Computed values

CoAs in contact with Si (001) by r2SCAN → interface energy 0.98 J/m²